DFT results

When Ba₂CeLaN₆Ti₂ (No. 4) is calculated with r2SCAN meta-GGA, the unit cell volume (Z = 2) is 422.4 Å³ and the volume per atom is 17.60 Å³.
When Al (aluminum) (No. 225) is calculated with GGA-PBEsol, the volume of the conventional unit cell (4 atoms) is 64.74 Å³.
When BiLi₂LuTe₄ (No. 10) is calculated with HSE06 hybrid DFT, the volume of the conventional unit cell (Z = 1) is 229.2 Å³.
When Al2PAs (P-4m2) is calculated with GGA-PBE, the volume of the conventional unit cell is 88.61 Å³, the number of formula units Z is 1 and the volume per atom is 22.15 Å³.
We ran PBE+D3(BJ) on NbPtS₄ (No. 10) and found that its conventional cell volume (6 atoms) is 112.6 Å³ and its volume per atom is 18.77 Å³.
We ran PET-OMat-S (machine-learned potential) on AsB₂In₂N₂P (No. 6) and found that its conventional cell volume (Z = 1) is 117.4 Å³.
We ran r2SCAN meta-GGA on ordered Hf₀.₅Zr₀.₅O₂ (No. 4) and found that its unit cell volume is 139.1 Å³ and its number of atoms in the cell is 12.
When CuLaSi (No. 194) is calculated with r2SCAN meta-GGA, the unit cell volume is 129.1 Å³ and the number of formula units Z is 2.
We ran GGA-PBEsol on Cu₃NiPt (No. 44) and found that its unit cell volume (Z = 2) is 119.6 Å³ and its volume per atom is 11.96 Å³.
We ran HISS on Cu2MnGeS4 (I-4) and found that its volume of the conventional unit cell (Z = 2) is 310.1 Å³ and its volume per atom is 19.38 Å³.
When spinel LiS₄Ti₂ is calculated with GGA-PBEsol, the unit cell volume is 1007 Å³ and the number of atoms in the cell is 56.
We ran r2SCAN meta-GGA on AuCa₄Ga₃ (No. 25) and found that its unit cell volume is 206.8 Å³, its number of atoms in the cell is 8 and its volume per atom is 25.85 Å³.
We ran GGA-PBE on K₂NbO₆Sb (No. 123) and found that its cell volume V is 129.9 Å³ and its number of atoms in the cell is 10.
When CuSTl (No. 129) is calculated with DFT-LDA, the volume of the conventional unit cell is 114.7 Å³, the number of formula units Z is 2 and the volume per atom is 19.12 Å³.
We ran GGA-PBEsol on AsGa₂In₂Sb₃ (No. 8) and found that its unit-cell volume is 478.3 Å³ and its number of formula units Z is 2.
We ran CHGNet 0.3.0 (machine-learned potential) on IrSn₂ (No. 225) and found that its unit cell volume is 264.4 Å³ and its number of atoms in the cell is 12.
We ran r2SCAN+rVV10 on RbMgBO3 (P213) and found that its cell volume V is 328.8 Å³ and its number of atoms in the cell is 24.
When Cu4SnGeS6 (Cm) is calculated with HSE12, the cell volume V is 467.2 Å³ and the number of atoms in the cell is 24.
We ran SCAN on zinc-blende InP (F-43m) and found that its unit cell volume (Z = 4) is 204.0 Å³.
We ran r2SCAN meta-GGA on ordered Ge₀.₇₅Si₀.₂₅ (No. 187) and found that its cell volume is 176.9 Å³ and its number of atoms in the cell is 8.
When AuRbS (No. 62) is calculated with r2SCAN+rVV10, the unit-cell volume (12 atoms) is 391.8 Å³.
When NaS₂Tl (No. 166) is calculated with MACE-MPA-0+D3(BJ) (machine-learned potential), the volume of the unit cell (hexagonal axes) is 261.4 Å³, the number of atoms in the cell is 12 and the volume per atom is 21.78 Å³.
When Sc3AgIn2 (P-3m1) is calculated with r2SCAN meta-GGA, the unit-cell volume (12 atoms) is 259.7 Å³.
When Y2PtSn (P4/mmm) is calculated with r2SCAN+rVV10, the cell volume (4 atoms) is 94.76 Å³ and the volume per atom is 23.69 Å³.